| compound | space group | case | functional | remark | result |
|---|---|---|---|---|---|
| triclinic Hf₁₅SiO₃₂ | P1 | - | r²SCAN | - | electrons per atom (filled shells, Hf 5d) 1.6; band centre from the valence band top (filled shells, Hf 5d) -3.52 eV; electrons per atom (filled shells, Si 3p) 0.8; band centre from the valence band top (filled shells, Si 3p) -4.69 eV; electrons per atom (filled shells, O 2p) 5.0; band centre from the valence band top (filled shells, O 2p) -2.54 eV |
| orthorhombic indium chromium vanadium telluride (InCr₂V₂Te₈) | Imm2 | - | r²SCAN+rVV10 | - | site moments (Cr) 3.11 μB; site moments (V) 1.95 μB |
| hexagonal intermetallic YbAuIn | P-62m | (10-10) surface plane, terminated by YbAuIn over In | r²SCAN | - | work function 3.64 eV |
| cubic intermetallic HfZrCo₄ | F-43m | - | MACE-MPA-0 (machine-learned potential) | - | lowest optical phonon at the zone centre (negative if imaginary) 100.8 cm⁻¹ |
| orthorhombic strontium manganese americium oxide (Sr₃Mn₂AmO₈) | Amm2 | - | r²SCAN+U | - | states at Fermi level with spin-orbit coupling 0.13 per eV per atom |
| diamond cubic elemental silicon | Fd-3m | vacancy–oxygen defect pair (V_Si–Oᵢ) | HSE06 | the host may rearrange around v_Si(-2) | binding energy (positive if they attract) (Fermi level at the conduction band's bottom) 1.59 eV |
| monoclinic potassium calcium thorium sulfide (K₂CaThS₄) | P2/m | - | r²SCAN+rVV10 | - | hole mass (at 18° from [101]) 1.1 m_e; hole mass (along b) 1.9 m_e; hole mass (at 14° from [10−1]) 5.5 m_e |
| rhombohedral LiCoO₂ (0001) on hexagonal MoTe₂ (0001) | - | - | r²SCAN+rVV10 with HSE06 band edges | - | valence offset (film less substrate) -0.779 eV; conduction offset (film less substrate) 2.27 eV |
| monoclinic indium aluminum telluride (InAlTe₃) | Cc | tin substituting for indium (Sn_In) | r²SCAN+rVV10 with HSE06 band edges | - | unpaired electrons (charge +1) 0.00; unpaired electrons (charge 0) 1; unpaired electrons (charge -1) 0.00 |
| rhombohedral thallium yttrium neptunium telluride (Tl₄Y₃NpTe₈) | R-3m | - | r²SCAN+rVV10 | - | nearest neighbours (Y–Te) 3.09 Å; nearest neighbours (Np–Te) 3.14 Å; nearest neighbours (Tl–Te) 3.40 Å |
| tetragonal Ca₄BiSbS | I4mm | - | r²SCAN+rVV10 shifted to the HSE06 gap | - | theoretical onset above band gap 0.36 eV; onset of direct absorption at 10 per μm 2.01 eV; direct absorption at 589 nm 13 per μm; efficiency of an ideal solar cell 0.5 μm thick by direct absorption 21.4 % |
| orthorhombic cadmium beryllium selenide (CdBeSe₂) | Pna2₁ | hole transport | HSE06 + SOC | - | Seebeck coefficient at 300 K (doping 1e+18 per cm³) 458 μV/K; Seebeck coefficient at 300 K (doping 1e+19 per cm³) 271 μV/K; Seebeck coefficient at 300 K (doping 1e+20 per cm³) 128 μV/K; Seebeck coefficient at 300 K (doping 1e+21 per cm³) 37 μV/K |